DFT results

Compound, Symmetry, Case, Functional, Result
trigonal BiI2F, P-3m1, -, r²SCAN+rVV10, theoretical density 6.87 g/cm3; energy above the lowest-energy combination of other phases 192 meV per atom; cohesive energy Ec 2.63 eV per atom
trigonal Y3GeTe2(11-20) surface, P-3m1, 8.5 Å film, SCAN+rVV10, mean density of states in a window of roughly ±0.2 eV centred on EF 0.495 states/eV per atom
orthorhombic ordered Sc0.4Ga0.6N, Imm2, -, PET-MAD-S 1.6 (machine-learned potential), lowest Γ-point phonon frequency excluding acoustic modes (imaginary reported as negative) 117.2 cm^-1
rhombohedral Hf3CuN3Se2, R-3m, -, r2SCAN meta-GGA, total magnetic moment per atom 0.00 Bohr magnetons per atom
monoclinic Zr5MgN6, C2/m, -, r2SCAN meta-GGA, theoretical density 6.62 g/cm3; energy above the lowest-energy combination of other phases 17 meV per atom; cohesive energy Ec 6.75 eV per atom; density of states at the Fermi level 0.26 per eV per atom
chalcopyrite-type SnZnP2, -, "Li_{Zn} center, in the growth that favours it most", r²SCAN with HSE06 band edges, formation energy with the Fermi level at midgap 0.44 eV
NiRuTe4, P21/c, -, r2SCAN meta-GGA, "unsigned on-site spin magnetic moment (Ni, w/ SOC) 1.00 μB"
CsLiMgS2, I-4m2, -, HSE06 hybrid DFT, computed smallest direct gap 4.51 eV; computed band-gap energy (incl. SOC) 4.30 eV
monoclinic ordered Ta0.5Nb0.5As, Pc, -, PET-MAD-S 1.6 (machine-learned potential), bulk modulus B0 157 GPa
tetragonal ordered Sr0.8Ca0.2O, I4/m, -, DFT (PBEsol), C33 190.5 GPa; C44 57.36 GPa; Poisson's ratio (Voigt–Reuss–Hill average) 0.235; polycrystalline longitudinal sound velocity 6.128 km s⁻¹; transverse sound velocity vt of the polycrystalline aggregate 3.608 km s⁻¹; θD from the mean sound velocity 469.9 K
orthorhombic Mn4NbHf3, Pmmm, -, r2SCAN meta-GGA, NN Nb–Mn separation 2.62 Å; NN Hf–Mn separation 2.68 Å
Bi2MgO5, Pbca, -, r²SCAN with HSE06 band edges, p-type Fermi-level pinning energy relative to the valence band maximum 0.64 eV; n-type doping limit below the CBM -0.38 eV
NiCu, I41/amd, "(001) surface, 15.7 Å film", PET-OMat-S (machine-learned potential), specific surface energy 2.08 J m-2
chalcopyrite GaLiTe2, -, "gap: G0W0, wavelength: 248, period: 100, width: 30, height: 150", "r²SCAN with the gap of G0W0 from r²SCAN, with independent particles", film n at 248 nm 2.89; Im(ñ) of the film at 248 nm 1.46
Ca2Mg2GeSi, P4mm, -, r2SCAN meta-GGA, isotropic average of the electronic dielectric tensor 15.48
tetragonal Ni5MnSi, P4/mmm, -, r2SCAN meta-GGA, V/N 11.6 Å³/atom
P-4m2 InGaP2 (100) [zincblende (110)] on a Fd-3m ZnAl2S4 (110) substrate, -, -, r²SCAN+rVV10 with HSE06 band edges, ΔEv (InGaP2 relative to ZnAl2S4) 1.48 eV; ΔEc (InGaP2 relative to ZnAl2S4) -0.15 eV
KPO3, Pnma, -, r²SCAN shifted to the HSE06 gap, "direct optical absorption onset E_onset at 1 μm⁻¹ 8.06 eV; computed optical absorption onset relative to Eg 1.26 eV; direct optical absorption onset E_onset at 10 μm⁻¹ 8.97 eV; linear absorption coefficient (direct transitions, 589 nm) 0.00 per μm; ideal solar cell efficiency η (thickness L = 0.5 μm, direct absorption) 0.0 %"
natisite-type TiLi2GeO5, -, -, r²SCAN+rVV10, total magnetic moment per atom 0.00 Bohr magnetons per atom
hexagonal CdRbAs, P6_3/mmc, -, r²SCAN+rVV10 shifted to the HSE06 gap, "computed optical absorption onset relative to Eg 0.01 eV; direct optical absorption onset E_onset at 10 μm⁻¹ 1.20 eV; linear absorption coefficient (direct transitions, 589 nm) 12 per μm; ideal solar cell efficiency η (thickness L = 0.5 μm, direct absorption) 13.9 %"
Fe3Ni2N, P4132, -, r²SCAN+rVV10, ΔHf -0.10 eV per atom
LaBi3Se6, P21/m, -, r²SCAN+rVV10, 44 component of the elastic stiffness tensor in Voigt notation 12.1 GPa; 55 component of the elastic stiffness tensor in Voigt notation 9.6 GPa; 66 component of the elastic stiffness tensor in Voigt notation 24.9 GPa; 15 component of the elastic stiffness tensor in Voigt notation 2.1 GPa; 25 component of the elastic stiffness tensor in Voigt notation 3.9 GPa; 35 component of the elastic stiffness tensor in Voigt notation -0.2 GPa
Ba2CaAl2Sb4, C2/m, -, r²SCAN+rVV10, energy spacing of the two uppermost valence bands 0.32 eV
hexagonal ZnNb2C, P6_3/mmc, +1% biaxial strain in the (10-10) plane, PBEsol+DMFT, computed band-gap energy 0.00 eV